| Crystal | Symmetry | Case | Functional | Remark | Net moment [μB per atom] |
|---|---|---|---|---|---|
| BaAg₂CuV₂O₈ | P-1, triclinic | - | r²SCAN+U | - | 0.1 |
| CrVO(PO₄) | C2/c, monoclinic | - | r2SCAN meta-GGA | - | 0.0 |
| MgHgSn₂P₂ | P-3m1, trigonal | - | r²SCAN+rVV10 | - | 0.0 |
| Ga4TiO8 | C2/m | - | r2SCAN meta-GGA | - | 0.0 |
| BaSrNiF₆ | P-31c, trigonal | - | r²SCAN+U | - | 0.2 |
| CaCoCrWSe6 | P3m1 | - | r2SCAN meta-GGA | the magnetic order is undecided | 0.3 |
| Ba₂Pd | P-3m1, trigonal | - | r2SCAN meta-GGA | - | 0.0 |
| HgNiCl₅ | C2/c, monoclinic | - | r²SCAN+U+rVV10 | - | 0.0 |
| SnMo₅O₈ | P2₁/c, monoclinic | - | r²SCAN+U | - | 0.0 |
| CaZn₂In₂ | I4/mmm, tetragonal | - | r2SCAN meta-GGA | - | 0.0 |
| Mg₃(SO₄)₂(SeO₄) | Pnma, orthorhombic | - | r2SCAN meta-GGA | - | 0.0 |
| EuCuGa₃ | I4mm, tetragonal | - | r2SCAN meta-GGA | - | 0.0 |
| BaCuFeF₇ | Cc, monoclinic | - | r²SCAN+U | - | 0.0 |
| CrCoGe | Pnma, orthorhombic | - | r2SCAN meta-GGA | - | 0.0 |
| Sc₃Zr₃MnTe₂ | P-62m, hexagonal | - | r2SCAN meta-GGA | - | 0.3 |
| Ca₂CuRh₃O₈ | Cm, monoclinic | - | r²SCAN+U | - | 0.0 |
| CaPbCrCl6 | Cc | - | r²SCAN+U+rVV10 | - | 0.4 |
| Na2Ru2O7 | C2/m | - | r2SCAN meta-GGA | - | 0.0 |
| Ba₂RhZn | R3m, rhombohedral | - | r²SCAN+rVV10 | - | 0.1 |
| NbMoB₂ | Amm2, orthorhombic | - | r2SCAN meta-GGA | - | 0.0 |
| wolframite-type FeWO₄ | - | - | AM05 | in its own antiferromagnetic order | 0.0 |
| Ir₂Co₄AlGa₅ | I4/mmm, tetragonal | - | r2SCAN meta-GGA | - | 0.2 |
| NiSn₂ | Fm-3m, cubic | - | r2SCAN meta-GGA | - | 0.0 |
| Na₃Pb₂NpSe₆ | C2/m, monoclinic | - | r²SCAN+rVV10 | - | 0.2 |
| rock salt CeP | - | - | r²SCAN+rVV10 | - | 0.4 |
| TaNbMn₂Ni₄ | P4/mmm, tetragonal | m/n superlattice, m = 1, n = 1 | MS-B86bl | - | 0.7 |
| KNiBr₃ | P6₃/mmc, hexagonal | - | r²SCAN+U+rVV10 | - | 0.0 |
| SrPtSbO₆ | P312, trigonal | - | r2SCAN meta-GGA | - | 0.1 |
| Sc2MoO5 | P-1 | - | r2SCAN meta-GGA | - | 0.0 |
| Sr₂RuRhSi₂ | P-4m2, tetragonal | - | r2SCAN meta-GGA | - | 0.1 |
| La3Mg11 | Immm | - | r2SCAN meta-GGA | - | 0.1 |
| Lu₂FeB₆ | Pbam, orthorhombic | - | r2SCAN meta-GGA | - | 0.0 |